When diamond-cubic Ge (Fd-3m) is calculated with MACE-MPA-0 (machine-learned potential), the unit-cell volume (8 atoms) is 187.1 Å³ and the volume per atom is 23.38 Å³.

When KNa2GdI6 (R3) is calculated with r2SCAN+rVV10, the unit-cell volume (hexagonal axes) is 1221 Å³ and the number of formula units Z is 3.

We ran DFT (LDA) on S (Cmme) (remark: doubtful: it relaxed to a cell whose proportions differ from the given one's by over 8%) and found that its unit-cell volume (8 atoms) is 172.8 Å³ and its volume per atom is 21.60 Å³.

We ran DFT (r2SCAN) on K$_{2}$Ra$_{2}$BaO$_{4}$ (Cm) and found that its unit-cell volume is 440.5 Å³ and its number of atoms in the cell is 18.

When ReSTe (F$\bar{4}$3m) is calculated with AM05, the unit-cell volume is 1020 Å³ and the number of formula units Z is 16.

When MgHg$_{2}$Zn$_{2}$Te$_{5}$ (I$\bar{4}$m2) is calculated with DFT (r2SCAN), the unit-cell volume is 646.0 Å³, the number of formula units Z is 2 and the volume per atom is 32.30 Å³.

When BaNi$_{2}$(PO$_{4}$)$_{2}$ (R$\bar{3}$) is calculated with DFT (r2SCAN), the unit-cell volume (hexagonal axes, 39 atoms) is 466.4 Å³ and the volume per atom is 11.96 Å³.

We ran DFT (r2SCAN) on Nd$_{4}$Ti$_{3}$O$_{12}$ (R$\bar{3}$) and found that its unit-cell volume (hexagonal axes) is 679.4 Å³ and its number of formula units Z is 3.

We ran DFT (r2SCAN) on Co$_{8}$Pd (I4/mmm) and found that its unit-cell volume (Z = 2) is 204.7 Å³ and its volume per atom is 11.37 Å³.

When Cu$_{2}$CdSnO$_{4}$ (P312) is calculated with DFT (PBEsol), the unit-cell volume (Z = 3) is 331.8 Å³.

When TiCu$_{3}$Al$_{2}$ (P6$_{3}$/mmc) is calculated with PET-OMAD-S (machine-learned potential), the unit-cell volume (Z = 2) is 160.1 Å³.

When Fe$_{2}$CoPd$_{5}$ (P4/mmm) is calculated with PET-OMat-S (machine-learned potential), the unit-cell volume is 112.9 Å³, the number of formula units Z is 1 and the volume per atom is 14.11 Å³.